formula  symmetry  case  theory  remark  result  experiment
GeSeS  P21/c  (100) surface  HSE06, as a correction to r2SCAN+rVV10  -  surface ionisation energy by HSE06 at the most stable face 6.53 eV; surface electron affinity by HSE06 3.91 eV  -
Ag<sub>0.733</sub>Cu<sub>0.267</sub>GaO<sub>2</sub>  R-3m  substitutionally disordered alloy  DFT (r2SCAN)  -  volume 12 Å³ per atom  -
hexagonal CuGeSe<sub>7</sub>Tb<sub>3</sub>  P6<sub>3</sub>  -  DFT (r2SCAN)  4f levels left out  energy above hull 0.0 meV/atom; density 6.87 g/cm³  density = 6.985 g/cm³ (hexagonal, calculated from X-ray cell)
monoclinic zirconia  -  pair made of nitrogen incorporated on the oxygen sublattice and niobium incorporated on the zirconium sublattice (N<sub>O</sub>–Nb<sub>Zr</sub>)  DFT (r2SCAN)  -  lowest energy found relative to the nearest pair (charge 0, 3.88 Å apart) 0.41 eV; lowest energy found relative to the nearest pair (charge 0, 4.05 Å apart) 0.43 eV; lowest energy found relative to the nearest pair (charge 0, 4.27 Å apart) 0.43 eV; lowest energy found relative to the nearest pair (charge 0, 4.4 Å apart) 0.45 eV; lowest energy found relative to the nearest pair (charge 0, 4.47 Å apart) 0.42 eV; lowest energy found relative to the nearest pair (charge 0, 4.52 Å apart) 0.35 eV  -